formula & symmetry & functional & result \\
\hline
rubidium copper trifluoride (RbCuF$_{3}$) & Pm$\bar{3}$m & LAK & volume of the conventional unit cell (5 atoms) 68.34 Å³ \\
TaNb5N6 & P-6 & PBEsol & volume of the conventional unit cell 134.9 Å³; number of atoms in the cell 12 \\
chromium disulfide (CrS$_{2}$) & Fd$\bar{3}$m & PET-OMat-S (machine-learned potential) & volume of the conventional unit cell (48 atoms) 859.5 Å³; volume per atom 17.91 Å³ \\
HfZrCO & P3m1 & PBEsol & volume of the conventional unit cell (4 atoms) 48.48 Å³ \\
CaTiSb$_{2}$ & R$\bar{3}$m & PET-OMat-S (machine-learned potential) & volume of the conventional unit cell (hexagonal axes) 318.1 Å³; number of formula units Z 3 \\
cubic CoCuRh4O8 & F-43m & MACE-MPA-0 (machine-learned potential) & volume of the conventional unit cell (56 atoms) 638.0 Å³ \\
cubic calcium titanate & Pm$\bar{3}$m & HSE06+D3 & volume of the conventional unit cell (5 atoms) 55.35 Å³; volume per atom 11.07 Å³ \\
TiTaZrAl$_{5}$ & P4/mmm & PBEsol & volume of the conventional unit cell 132.3 Å³; number of formula units Z 1 \\
Ag$_{2}$GeSiS$_{4}$ & Fmm2 & SevenNet-l3i5 (machine-learned potential) & volume of the conventional unit cell 712.3 Å³; number of formula units Z 4 \\
Li$_{2}$RhGa & F$\bar{4}$3m & SCAN & volume of the conventional unit cell 207.7 Å³; number of formula units Z 4; volume per atom 12.98 Å³ \\
Li4RhH5 & I4/m & r2SCAN & volume of the conventional unit cell 158.4 Å³; number of atoms in the cell 20 \\
ordered Zn$_{0.2}$Cd$_{0.8}$Se & Cm & TPSS & volume of the conventional unit cell (20 atoms) 566.5 Å³ \\
ordered Cs$_{2}$MgPbAs$_{1.5}$P$_{0.5}$ & Fmm2 & PBEsol & volume of the conventional unit cell 1593 Å³; number of atoms in the cell 48 \\
NbMo3 & P2/m & LDA & volume of the conventional unit cell (4 atoms) 62.42 Å³ \\
magnesium tin nitride (MgSnN$_{2}$) & I$\bar{4}$2d & PBEsol & volume of the conventional unit cell (16 atoms) 228.3 Å³ \\
LaY4Cd & P4/mmm & SevenNet-0 (machine-learned potential) & volume of the conventional unit cell 189.2 Å³; number of formula units Z 1 \\
tricalcium aluminate (Ca$_{3}$Al$_{2}$O$_{6}$) & I4/mmm & PBEsol & volume of the conventional unit cell 250.8 Å³; number of atoms in the cell 22; volume per atom 11.40 Å³ \\
KAcPd$_{2}$O$_{4}$ & P4/mmm & r2SCAN & volume of the conventional unit cell (8 atoms) 121.6 Å³ \\
WNi$_{7}$ & P$\bar{6}$m2 & PET-OMat-S (machine-learned potential) & volume of the conventional unit cell (Z = 1) 90.71 Å³; volume per atom 11.34 Å³ \\
K2RhF6 & P-3m1 & PBEsol & volume of the conventional unit cell 131.4 Å³; number of atoms in the cell 9; volume per atom 14.60 Å³ \\
Pd$_{3}$InSnBi & R3 & PET-OMAD-S (machine-learned potential) & volume of the conventional unit cell (hexagonal axes) 359.8 Å³; number of atoms in the cell 18 \\
germanium dioxide (GeO$_{2}$) & P4$_{1}$2$_{1}$2 & LDA & volume of the conventional unit cell (Z = 4) 164.9 Å³; volume per atom 13.75 Å³ \\
LiCuMgTe2 & P3m1 & r²SCAN+rVV10 & volume of the conventional unit cell (5 atoms) 111.4 Å³ \\
TaVI$_{6}$ & P4$_{2}$/m & r²SCAN+U+rVV10 & volume of the conventional unit cell (Z = 2) 593.6 Å³ \\